Computed values

- BiZn₃Au₄Ba₂ (space group P4̄m2): r²SCAN volume per atom 24 A^3/atom
- V₁₆Ta₅S₄₀ (space group Pm): r²SCAN shear modulus μ 29 GPa, Young's modulus 70 GPa
- CuBa₄ (space group Cmce): r²SCAN+rVV10 Drude plasma frequency 1.51 eV, rms Fermi velocity ⟨v_F²⟩^(1/2) 2.45 ×10⁵ m/s, product of resistivity and mean free path 58.4 ×10⁻¹⁶ Ω m², minimum plasma energy ħω_p 1.23 eV, plasma frequency along the direction where it is highest 1.88 eV, product of bulk resistivity and mean free path (ρ0λ) along the optimal axis 42.1 ×10⁻¹⁶ Ω m²
- VTa₂N₃ (space group P6̄2c): PET-OMat-S (machine-learned potential) frequency of the lowest Γ-point optical mode (negative values denote imaginary frequencies) 152.6 cm^-1
- CoSi₂/Si(111) stack, with segregated Ge: r²SCAN interface energy 0.64 J m⁻²
- Ba3Ga2O6 (space group Ccce): HISS HISS-predicted energy gap 4.59 eV, calculated Eg^dir − Eg (HISS) 0.00 eV
- BiZnSr₂P (space group P2₁/m), carbon at the bismuth position (C_Bi), in the growth that favours it most: r²SCAN+rVV10 with HSE06 band edges formation energy (charge +1, Fermi level at VBM) 3.95 eV, formation energy (charge 0, Fermi level at VBM) 3.80 eV, formation energy (charge -1, Fermi level at VBM) 3.81 eV
- InP(110)/AlInAs₂(100) [zincblende (110)]: r²SCAN+rVV10 with HSE06 band edges (remark: not checked against measurements) barrier height for holes going from InP to AlInAs₂ -0.28 eV, barrier height for electrons going from AlInAs₂ to InP -0.29 eV
- amorphous Ge–S (40 at.% Ge and 60 at.% S): r²SCAN+rVV10 (remark: a learned potential made the glass) density (d) 3.140 g cm⁻³, Young's modulus 25.517 GPa, mean coordination 2.753, average distance between bonded atoms 2.272 Å, E_form -0.247 eV per atom
- CrBiSe₃ (space group P2₁/m), at 300 K: r²SCAN+rVV10 phonon frequency below which 50% of the heat is carried 29 cm^-1, phonon frequency below which 90% of the heat is carried 84 cm^-1
- CaB₂GeO₆ (space group R3̄), lead at the germanium position (Pb_Ge), 1 in 4: LDA (remark: doubtful: it includes the strain energy of another functional's geometry) energy of substitution 3.2 eV
- BaIrSn3 (space group I4mm), (101) surface, ending in Ba over Sn and Ir: r²SCAN WF 2.1 eV
- Ga₃Pt₂Pd₅ (space group C2/m): r²SCAN dNN(Pd–Ga) 2.54 Å, dNN(Pt–Ga) 2.55 Å
- RuCd₃Na₃O₈ (space group R3̄m): r²SCAN Na-site Vzz -0.83 ×10²¹ V/m², Na quadrupolar asymmetry parameter ηQ 0.19, magnitude of CQ(Na) 2.09 MHz, highest pure quadrupole resonance frequency of sodium 1.05 MHz, Cd-site Vzz 10.3 ×10²¹ V/m², Cd quadrupolar asymmetry parameter ηQ 0.86
- Ba2CuAg (space group R3m): r²SCAN+rVV10 bulk elastic modulus 18 GPa
- Ca₂SrBaTe₄ (space group P2/m), (111) face, outermost layer Ca2SrBaTe4, subsurface Ca2SrBaTe4, from the bulk band edges: r²SCAN+rVV10 surface ionization potential 4.6 eV
- MgSi₂O₅ (space group Pbam): r²SCAN net magnetic moment μ 0.0 μB per atom
- γ-MnO₂ (space group C2/m), (001) face, 10.5 Å film: SevenNet-0 (machine-learned potential) (remark: not the ground state) E_surf 0.5 J m⁻²
- CoFeP (space group Pnma): r²SCAN elastic modulus c44 125 GPa, elastic modulus c55 100 GPa, elastic modulus c66 137 GPa
- Nb₂ZrZnO₈ (space group P2): r²SCAN Zn 3d electron count per atom (filled states) 9.9, centre of gravity of the occupied Zn 3d states with respect to the top of the valence band -3.99 eV, Zr 4d electron count per atom (filled states) 1.7, centre of gravity of the occupied Zr 4d states with respect to the top of the valence band -3.44 eV, Nb 4d electron count per atom (filled states) 2.5, centre of gravity of the occupied Nb 4d states with respect to the top of the valence band -3.60 eV
- vertical BiI₃/SnS heterostructure of monolayers: r²SCAN+rVV10 binding energy Eb 13.0 meV Å⁻², interlayer spacing 3.56 Å, interface dipole energy -0.00403 eV
- C₁₆H₂₀Cl₂N₄O₄ (space group C2): HSE calculated electronic band gap 4.5 eV
- YCl₃ (space group C2/m): r²SCAN+rVV10 shifted to the HSE06 gap refractive index extrapolated to infinite wavelength 1.73, optical permittivity ε_opt 2.98, refractive index at a wavelength of 589 nm 1.75, birefringence in the long-wavelength limit 0.029, 589 nm birefringence 0.032, Abbe's number 38
- BaRuGe2 (space group P21/m): r²SCAN (remark: elastically unstable) elastic modulus c44 -16.4 GPa, elastic modulus c55 43.0 GPa, elastic modulus c66 45.7 GPa, elastic modulus c15 -8.7 GPa, elastic modulus c25 5.8 GPa, elastic modulus c35 -11.9 GPa